amorphous (HfO<sub>2</sub>)<sub>0.67</sub>(SiO<sub>2</sub>)<sub>0.26</sub>(ZrO<sub>2</sub>)<sub>0.07</sub>
functional: r²SCAN+rVV10
remark: a learned potential made the glass; this method failed its lab check; its conductivities tend to be low
Allen–Feldman thermal conductivity κ<sub>AF</sub> at 300 K: 0.696 W m⁻¹ K⁻¹
300 K thermal diffusivity: 0.300 mm²/s

C<sub>20</sub>H<sub>28</sub>Cd<sub>3</sub>N<sub>2</sub>O<sub>20</sub> (No. 2)
functional: r²SCAN+rVV10
energy above the ground-state hull: 108 meV/atom
E<sub>coh</sub>: 4.71 eV atom⁻¹
density: 2.38 g/cc

Li5WO5 (C2/m)
functional: r²SCAN+U
net magnetization: 0.00 μB per atom

Co<sub>3</sub>Ga<sub>2</sub>Ge (No. 65)
functional: r²SCAN
net magnetization: 0.32 μB per atom

KLuS<sub>2</sub>(0001)/CuInS<sub>2</sub>(101) stack
functional: r²SCAN+rVV10 with HSE06 band edges
ΔE<sub>v</sub> (KLuS<sub>2</sub> relative to CuInS<sub>2</sub>): 1.13 eV
ΔE<sub>c</sub> (KLuS<sub>2</sub> relative to CuInS<sub>2</sub>): 3.23 eV

La<sub>2</sub>S<sub>2</sub>Se (No. 71)
functional: r²SCAN
density: 4.195 g/cc
avg. NN distance r<sub>NN</sub>: 2.907 Å
unit cell dimension a: 4.334 Å
lattice parameter b: 5.564 Å
lattice parameter c: 13.82 Å
average of the 6 shortest interatomic distances from the La site: 2.933 Å

Ca2ZnAl3 (R-3m)
functional: PBEsol
lowest ω<sub>opt</sub>(Γ) (< 0 if imaginary): 118.1 1/cm
basal-plane ρ<sub>e</sub>-ph at 300 K: 12.04 uOhm cm
ρ<sub>ph</sub>(300 K) along c: 14.84 uOhm cm
electron-phonon coupling parameter: 0.408
electron mean free path at 300 K: 8.538 nm

GdPd<sub>2</sub>Ge<sub>2</sub> (No. 139)
functional: r²SCAN
N(E<sub>F</sub>): 0.47 per eV per atom

KTl2TiBr6 (P-1)
functional: r²SCAN+U+rVV10
site-averaged Ti spin moment (incl. induced contributions): 1 μB

La<sub>2</sub>Ni<sub>15</sub>Cu<sub>2</sub> (No. 166)
functional: r²SCAN
nearest-neighbour Cu–Cu distance: 2.35 Å
nearest-neighbour Ni–Ni distance: 2.37 Å
closest La–Cu contact distance: 2.97 Å

amorphous AlYO<sub>3</sub> on GaN
functional: r²SCAN with hybrid band edges
remark: a learned potential made the glass
ΔE<sub>v</sub> (GaN relative to AlYO<sub>3</sub>): 1.379 eV

IrSn<sub>4</sub> (No. 68), (010) face, 17.2 Å thick film
functional: r²SCAN
work function φ: 4.46 eV

ZrTa2Ga2 (P4/mbm)
functional: r²SCAN
theoretical VBM–CBM gap: 0.00 eV

Ca2(CN2)F2 (P-3m1)
functional: r²SCAN
square root of the c-axis mean-square displacement (MSD) of Ca at 298 K: 0.091 Å
square root of the mean-square displacement (MSD) of Ca along an axis normal to c at 298 K: 0.089 Å
square root of the c-axis mean-square displacement (MSD) of C at 298 K: 0.085 Å
square root of the mean-square displacement (MSD) of C along an axis normal to c at 298 K: 0.092 Å
square root of the c-axis mean-square displacement (MSD) of N at 298 K: 0.086 Å
square root of the mean-square displacement (MSD) of N along an axis normal to c at 298 K: 0.113 Å

Ti2Mn3Si (P63/mmc), double counting: fixed, bands: pbesol, kelvin: 600
functional: PBEsol+DMFT at 600 K with a fixed double counting, paramagnetic
gap in the paramagnetic DMFT spectral function: 0.0 eV
m*/m<sub>band</sub> (DMFT): 1.51
DMFT-calculated electronic heat capacity coefficient per f.u.: 20.1 mJ/(mol K²)
largest long-lived local moment along one axis in paramagnetic DMFT: 0.51 μB
maximum DMFT instantaneous local moment √⟨m_z²⟩: 2.01 μB

Ca<sub>2</sub>Sn<sub>3</sub>O<sub>8</sub> (No. 166)
functional: r²SCAN+U, scaled to measurement
r2SCAN+U-derived photon energy of Mn(II) emission: 2.01 eV

Rb<sub>2</sub>BaU<sub>2</sub>S<sub>7</sub> (No. 139)
functional: r²SCAN+rVV10
U-projected spin moment magnitude from a calculation with spin-orbit coupling: 1.05 μB

LaPdIrO<sub>6</sub> (No. 163)
functional: r²SCAN
B/G ratio: 3.23
P-wave velocity V<sub>P</sub>: 5.34 km s⁻¹
S-wave velocity V<sub>S</sub>: 2.50 km s⁻¹
average speed of sound: 2.81 km s⁻¹
characteristic Debye temperature Θ: 351 K
glass limit of κ<sub>lat</sub>: 1.0 W m⁻¹ K⁻¹

Cu2MnGeS4 (Pmn21), neutral Ge vacancy, 32-atom cell
functional: PBEsol
theoretical HOMO-LUMO gap: 0.000 eV

Co<sub>2</sub>Te<sub>3</sub>O<sub>12</sub> (No. 35)
functional: r²SCAN
shear modulus μ: 72 GPa
Young's modulus of elasticity: 187 GPa

CaMg<sub>2</sub>Pt<sub>2</sub> (No. 139)
functional: r²SCAN
elastic constant C<sub>11</sub>: 104 GPa
elastic constant C<sub>12</sub>: 55.3 GPa
elastic constant C<sub>13</sub>: 69.0 GPa
elastic constant C<sub>33</sub>: 153 GPa
elastic constant C<sub>44</sub>: 22.8 GPa
elastic constant C<sub>66</sub>: 37.9 GPa

Na<sub>2</sub>TlLaCl<sub>6</sub> (No. 146)
functional: r²SCAN+rVV10
energy separation ΔE to the next valence band: 0.77 eV

BaPtSeO<sub>6</sub> (No. 149)
functional: r²SCAN
electric field gradient (EFG) V<sub>zz</sub> at oxygen nuclei: -15.2 ×10²¹ V/m²
O quadrupolar asymmetry parameter η<sub>Q</sub>: 0.73
magnitude of the O quadrupole coupling constant: 9.39 MHz
highest zero-field quadrupole resonance frequency of the O nuclei: 2.60 MHz

Er2P3N7 (P-421m)
functional: r²SCAN shifted to the HSE06 gap
ordinary refractive index at 589 nm: 2.16
index of refraction for c-polarized light (589 nm): 2.25

MgCdNi<sub>4</sub>Ga<sub>2</sub> (No. 65)
functional: HSE06
theoretical VBM–CBM gap: 0.00 eV

K<sub>2</sub>Sr<sub>3</sub>Mn<sub>2</sub>(P<sub>2</sub>O<sub>7</sub>)<sub>3</sub> (No. 4)
functional: HSE06
magnitude of the largest Mn magnetic moment within atomic spheres: 4.18 μB

Ca<sub>8</sub>ZnAg<sub>3</sub> (No. 89)
functional: r²SCAN
DOS near E<sub>F</sub> (about ±0.4 eV): 0.740 states/eV per atom
maximum zone-centre phonon frequency ω<sub>max</sub> of the modelled cell: 177.6 1/cm

TiMnIr2 (Fm-3m)
functional: r²SCAN
plasma frequency: 2.57 eV
RMS Fermi velocity: 5.74 ×10⁵ m/s
ρ<sub>0λ</sub> product: 46.3 ×10⁻¹⁶ Ω m²
current spin polarisation P: 48 %

TlMnAsI<sub>6</sub> (No. 149)
functional: r²SCAN+U+rVV10
magnitude of the I quadrupole coupling constant: 673 MHz
highest zero-field quadrupole resonance frequency of the I nuclei: 182 MHz

FeAlO(PO4) (P21/c), at 600 K
functional: r²SCAN+U
κ<sub>L</sub> ∥ a (within one 100 nm grain): 2.3 W m⁻¹ K⁻¹
lattice thermal conductivity along the b axis within a single 100 nm grain: 2.6 W m⁻¹ K⁻¹
intragranular κ<sub>lat</sub> along the c axis (grain size 100 nm): 2.5 W m⁻¹ K⁻¹

YAsO3 (R-3)
functional: r²SCAN+rVV10
energy above the ground-state hull: 156 meV/atom
E<sub>coh</sub>: 5.75 eV atom⁻¹
density: 4.21 g/cc

Na<sub>2</sub>Pd<sub>3</sub>O<sub>4</sub> (No. 71), calculated at 300 K
functional: r²SCAN
Λ<sub>median</sub> of heat-carrying phonons: 44 nm
median group velocity of heat-carrying phonons: 3.0 km s⁻¹
κ-weighted median phonon relaxation time: 13 ps